First-principles data

Q: What does r2SCAN+rVV10 give for PdTlSe (C2/m, monoclinic)?
A: The volume of the unit cell (12 atoms) is 287.9 Å³.

Q: What does r²SCAN give for InPd5Ca6 (Immm, orthorhombic)?
A: The volume of the unit cell is 542.4 Å³ and the number of atoms in the cell is 24.

Q: What does EAM (force field) give for Ti3Co5 (Cmmm) (remark: doubtful: it relaxed to a cell whose proportions differ from the given one's by over 8%)?
A: The volume of the unit cell is 214.5 Å³ and the number of formula units Z is 2.

Task: estimate the SCAN result for Si2Al (P4/mmm, tetragonal).
Answer: volume of the unit cell 45.90 Å³ and number of formula units Z 1

Q: What does PBEsol give for AlScCu2O4 (P-6m2, hexagonal)?
A: The volume of the unit cell is 180.4 Å³ and the number of atoms in the cell is 16.

Task: estimate the PBEsol result for In3Al3P4As2 (Cm, monoclinic).
Answer: volume of the unit cell (Z = 2) 565.5 Å³

Task: estimate the r2SCAN+rVV10 result for C10H13AgO2S2 (P-1, triclinic).
Answer: volume of the unit cell (Z = 2) 585.8 Å³

Task: estimate the r²SCAN result for GaLuSr2O5 (Ima2, orthorhombic).
Answer: volume of the unit cell (Z = 4) 539.6 Å³

Task: estimate the r²SCAN result for MgPbBaO2Br2 (Cm, monoclinic).
Answer: volume of the unit cell (Z = 2) 327.6 Å³

Q: What does PBE give for SnGe (P63mc, hexagonal)?
A: The volume of the unit cell is 119.8 Å³ and the number of atoms in the cell is 4.

Task: estimate the r2SCAN+rVV10 result for Pt2Na3RbC4 (P-3m1, trigonal).
Answer: volume of the unit cell 407.8 Å³ and number of formula units Z 2

Task: estimate the PET-OMat-S (machine-learned potential) result for AgCdCa2 (P4/mmm, tetragonal).
Answer: volume of the unit cell 109.2 Å³ and number of atoms in the cell 4

Q: What does r2SCAN+rVV10 give for SnCu2Cs2S4 (Fddd, orthorhombic)?
A: The volume of the unit cell (Z = 8) is 2180 Å³.

Task: estimate the N12 result for HfZrSn (P4/nmm).
Answer: volume of the unit cell 131.7 Å³ and number of atoms in the cell 6

Task: estimate the r²SCAN result for Cs2Ag3CeF12 (C2).
Answer: volume of the unit cell 738.4 Å³ and number of formula units Z 2

Q: What does rigid-ion Morse (force field) give for pyrite-type SnO2?
A: The volume of the unit cell is 133.3 Å³, the number of formula units Z is 4 and the volume per atom is 11.11 Å³.

Task: estimate the PBEsol result for zinc-blende SiGe (F-43m, cubic).
Answer: volume of the unit cell 171.9 Å³ and number of atoms in the cell 8

Q: What does MS1 give for Nb2CSb (R-3m, rhombohedral)?
A: The volume of the unit cell (hexagonal axes, Z = 3) is 190.4 Å³.

Q: What does MACE-MPA-0+D3(BJ) (machine-learned potential) give for TiZrHf2O8 (I-42m, tetragonal)?
A: The volume of the unit cell is 264.4 Å³, the number of atoms in the cell is 24 and the volume per atom is 11.02 Å³.

Q: What does MACE-MPA-0 (machine-learned potential) give for GaAlO2 (Imm2, orthorhombic)?
A: The volume of the unit cell is 105.9 Å³ and the number of formula units Z is 2.

Q: What does PET-MAD-S 1.6+D3(BJ) (machine-learned potential) give for AlAsO4 (Cmmm, orthorhombic)?
A: The volume of the unit cell is 106.6 Å³ and the number of atoms in the cell is 12.

Task: estimate the LDA result for Cu3PSe4 (P-43m, cubic).
Answer: volume of the unit cell (8 atoms) 157.0 Å³

Task: estimate the PBEsol result for Cd3MgS2Se2 (Pm, monoclinic).
Answer: volume of the unit cell 206.6 Å³ and number of atoms in the cell 8

Q: What does SevenNet-l3i5+D3(BJ) (machine-learned potential) give for InBe2N2Cl (P-6m2, hexagonal)?
A: The volume of the unit cell (6 atoms) is 65.24 Å³.

Task: estimate the r²SCAN result for Ge3WN4 (P63).
Answer: volume of the unit cell (16 atoms) 309.1 Å³

Q: What does r²SCAN give for VFeAs2 (Pmc21)?
A: The volume of the unit cell (8 atoms) is 124.0 Å³.

Task: estimate the r2SCAN+rVV10 result for Rb2HgZn2GeTe6 (P21).
Answer: volume of the unit cell (Z = 2) 822.5 Å³ and volume per atom 34.27 Å³

Task: estimate the r2SCAN+rVV10 result for Mo2BiO7 (Pnma, orthorhombic).
Answer: volume of the unit cell (Z = 4) 541.2 Å³ and volume per atom 13.53 Å³

Task: estimate the MACE-MPA-0 (machine-learned potential) result for ScYSi2O7 (C2, monoclinic).
Answer: volume of the unit cell (Z = 2) 275.8 Å³ and volume per atom 12.53 Å³

Task: estimate the PET-OMat-S (machine-learned potential) result for Fe4Co3Ni (Im-3m).
Answer: volume of the unit cell (16 atoms) 183.6 Å³

Task: estimate the PBEsol result for GaIn4AsSb4 (R3m).
Answer: volume of the unit cell (hexagonal axes) 968.3 Å³ and number of formula units Z 3

Task: estimate the r²SCAN result for Co2SrAs2 (I4/mmm, tetragonal).
Answer: volume of the unit cell 182.4 Å³ and number of formula units Z 2